Computed values

With r2SCAN+rVV10, we obtain for a Sb-on-Ti substitution in ordered BaZr0.5Ti0.5O3 in Fm-3m, #225 (on 1 of 4 sublattice sites) a calculated electronic gap between occupied and empty levels of 0.000 eV.
With r2SCAN50, we obtain for a F-on-O substitution (site 4 of 5) in Mo2ULi2O10 in P-1, #2 (F doping level: 5%) a calculated electronic gap between occupied and empty levels of 4.628 eV, a total magnetic moment per cell of 1 μB and a largest local magnetic moment (spin contribution) of 0.426 μB.
With WC, we obtain for Si substituting for O (3-fold site) in HfO2 in Pca21 (1 in 16) a calculated electronic gap between occupied and empty levels of 1.690 eV.
With r2SCAN+D3(BJ)-ATM, we obtain for a Si-on-Bi substitution in BiNa3 in P-3c1, #165 (on 1 of 6 sublattice sites) a calculated electronic gap between occupied and empty levels of 0.000 eV.
With SG4, we obtain for a Si-on-Al substitution in ordered In0.5Al0.5O in R-3m, #166 (on 1 of 7 sublattice sites) a calculated electronic gap between occupied and empty levels of 0.000 eV.
With DFT-HSE06, we obtain for Ga substituting for In (site 1 of 6) in In3P2Sb in Cm (1 in 18) a calculated electronic gap between occupied and empty levels of 0.080 eV.
With DSH, we obtain for a Nb-on-Si substitution in orthorhombic BeSiN2 in Pna21, #33 (on 1 of 8 sublattice sites) a calculated electronic gap between occupied and empty levels of 2.858 eV, a total magnetic moment per cell of 1 μB and a largest local magnetic moment (spin contribution) of 0.498 μB.
Calculations on a vanadium-on-Zr substitution in Zr2N2O in Immm, #71 (ε_biaxial = +3%, strain plane (100) in the ordered-cell basis, V doping level 10%) with GW (G0W0@r2SCAN) yield a calculated electronic gap between occupied and empty levels of 1.464 eV.
Calculations on a neutral Ca antisite on the Sb site in MnCa2SbO6 in C2/m, #12 (40-site supercell) with HSEsol (remark: not the ground state) yield a calculated electronic gap between occupied and empty levels of 0.000 eV, a total magnetic moment per cell of 13 μB and a largest local magnetic moment (spin contribution) of 3.069 μB.
With DFT-HSE06, we obtain for a neutral Ni antisite on the Se site in a sheet of Ni5SiSe2 (32-site supercell) (remark: doubtful: the moment doesn't fit the electron count, so bands are partly filled on this k-mesh) a calculated electronic gap between occupied and empty levels of 0.000 eV, a total magnetic moment per cell of 7.897 μB and a largest local magnetic moment (spin contribution) of 1.209 μB.
Calculations on stannite SnCdCu2S4 in I-42m, #121 with sX-LDA yield a calculated electronic gap between occupied and empty levels of 1.191 eV.
Calculations on an In-on-Co substitution (site 1 of 2) in Co3Se4O10Cl2 in C2/m, #12 (on 1 of 6 sublattice sites) with HISS yield a calculated electronic gap between occupied and empty levels of 1.001 eV, a total magnetic moment per cell of 14 μB and a largest local magnetic moment (spin contribution) of 2.707 μB.
With DFT-HSE06, we obtain for a neutral Mn antisite on the Ni site in double perovskite NiMnBi2O6 in P21/c, #14 (40-site supercell) a calculated electronic gap between occupied and empty levels of 0.469 eV, a total magnetic moment per cell of 23 μB and a largest local magnetic moment (spin contribution) of 4.078 μB.
Calculations on a B-on-Zn substitution (site 2 of 3) in ordered Cd0.5Zn0.5S0.5Se0.5 in Pmm2, #25 (on 1 of 6 sublattice sites) with DFT-HSE06 yield a calculated electronic gap between occupied and empty levels of 0.000 eV.
With DFT (LDA), we obtain for a Sb-on-Pb substitution (site 4 of 4) in Pb4MgS2Se3 in Cm, #8 (on 1 of 12 sublattice sites) a calculated electronic gap between occupied and empty levels of 0.000 eV.
Calculations on a neutral Ge vacancy (next to 3 Si and 1 Sn) in Sn2Si2CGe3 in Cmm2 (32-atom cell) with DFT-HSE06 yield a calculated electronic gap between occupied and empty levels of 0.000 eV.
Calculations on a Mg-on-Sn substitution in SnGeSi10 in P3m1, #156 (on 1 of 4 sublattice sites) with DFT-HSE06 yield a calculated electronic gap between occupied and empty levels of 0.000 eV.
With DFT-HSE06, we obtain for Ga substituting for Cd (site 3 of 3) in Cd3Zn2S3Te2 in Cm (1 in 9) a calculated electronic gap between occupied and empty levels of 0.000 eV.
With DFT-HSE06, we obtain for In6NP2As3 in P1, #1 a calculated electronic gap between occupied and empty levels of 0.088 eV.
Calculations on a Ni-on-vanadium substitution in trirutile VTa2O6 (on 1 of 4 sublattice sites) with WC (remark: not the ground state; doubtful: the moment doesn't fit the electron count, so bands are partly filled on this k-mesh) yield a calculated electronic gap between occupied and empty levels of 0.000 eV.
Calculations on SnHgCu2S3Se in Cm, #8 with DFT-r2SCAN yield a calculated electronic gap between occupied and empty levels of 0.037 eV.
Calculations on neutral interstitial Bi in BiYO2I2 in P4mm, #99 (24-site supercell) with HSE06+D3(BJ) yield a calculated electronic gap between occupied and empty levels of 0.000 eV.
With r2SCAN-L, we obtain for Ga substituting for Sn (next to 2 S and 4 Se) in HfSnSSe3 in P2/m (1 in 4) a calculated electronic gap between occupied and empty levels of 0.000 eV.
With LAK, we obtain for neutral interstitial Al in Al5Ga2As7 in Imm2, #44 (28-site supercell) a calculated electronic gap between occupied and empty levels of 0.000 eV.
With OFR2, we obtain for a N-on-O substitution in OsRuSrO6 in P312, #149 (N doping level: 5.56%) (remark: doubtful) a calculated electronic gap between occupied and empty levels of 0.000 eV.
With DFT (LDA), we obtain for P substituting for S (next to 1 Hg and 3 Zn) in HgZn2S2Te in P3m1 (1 in 8) a calculated electronic gap between occupied and empty levels of 0.000 eV.